NdCrTeO6 [P-31c] was studied in r2SCAN+U, where its sizes of spin moments without 4f moments (with spin-orbit coupling, Cr) equals 2.43 μB.